| Crystal | Space group | Method | Result |
|---|---|---|---|
| tetragonal Mg₂LaCu₂ | No. 139 | PET-OMat-S (machine-learned potential) | unit-cell volume 212.8 Å³; number of formula units Z 2 |
| rhombohedral Ga₃Al₅P₇As | No. 160 | MACE-MPA-0 (machine-learned potential) | unit-cell volume (hexagonal axes) 1013 Å³; number of formula units Z 3 |
| rhombohedral Cs₃Rb₂LiSb₂ | No. 166 | SevenNet-0+D3(BJ) (machine-learned potential) | unit-cell volume (hexagonal axes, 24 atoms) 1061 Å³; volume per atom 44.20 Å³ |
| hexagonal RbZnAs | No. 187 | DFT-r2SCAN | unit-cell volume (Z = 1) 85.04 Å³ |
| cubic Ga₄PBi₃ | No. 215 | DFT (LDA) | unit-cell volume 220.6 Å³; number of formula units Z 1; volume per atom 27.58 Å³ |
| L10 PtZn | - | DFT-PBE | unit-cell volume 29.25 Å³; number of formula units Z 1 |
| trigonal MnGaPo₂ | No. 164 | DFT-r2SCAN | unit-cell volume (Z = 2) 269.3 Å³; volume per atom 33.66 Å³ |
| CsKGe2As2 | P3m1 | DFT-r2SCAN | unit-cell volume 175.6 Å³; number of atoms in the cell 6 |